DFT results

According to r2SCAN+rVV10 with HSE06 band edges, the Cu2MgSiSe4(010)/BiCuS2(001) interface has a conduction offset (film less substrate) of 1.10 eV.
At the r2SCAN+rVV10 with HSE06 band edges level, the GaSb(110)/CuInTe2(110) interface (remark: this method missed its lab check) shows a conduction offset (film less substrate) of 0.14 eV.
At the HSE level, the CuInTe2(110)/ZnTe(110) interface (remark: this method missed its lab check) shows a conduction offset (film less substrate) of -0.78 eV.
According to r2SCAN+rVV10 with HSE06 band edges, P63/m Si3N4(0001) on P63mc ZnS(0001)A [4H polytype] has a conduction offset (film less substrate) of 3.53 eV.
According to r2SCAN+rVV10 with HSE06 band edges, the WSe2(0001)/GeSb2Te4(0001) interface has a conduction offset (film less substrate) of 0.829 eV.